Calculations on 151Eu Mössbauer spectroscopy of Eu2H6Mg (P-3m1) with r²SCAN yield an isomer shift against EuF3 (Eu) of -11.7 mm/s, a quadrupole coupling (Eu) of -12.44 mm/s, a field gradient Vzz (Eu) of -9.90 ×10²¹ V/m² and a field gradient's asymmetry (Eu) of 0.00. With r²SCAN+rVV10, we obtain for 151Eu Mössbauer spectroscopy of CsEuS4Ta (P2_1/m) an isomer shift against EuF3 (Eu) of -11.9 mm/s, a quadrupole coupling (Eu) of 10.88 mm/s, a field gradient Vzz (Eu) of 8.66 ×10²¹ V/m² and a field gradient's asymmetry (Eu) of 0.59. Calculations on 151Eu Mössbauer spectroscopy of Al2EuGe (Pnma) with r²SCAN yield an isomer shift against EuF3 (Eu) of -10.0 mm/s. With r²SCAN, we obtain for 151Eu Mössbauer spectroscopy of EuSnZn (Pnma) an isomer shift against EuF3 (Eu) of -9.7 mm/s, a quadrupole coupling (Eu) of 3.62 mm/s, a field gradient Vzz (Eu) of 2.88 ×10²¹ V/m² and a field gradient's asymmetry (Eu) of 0.17.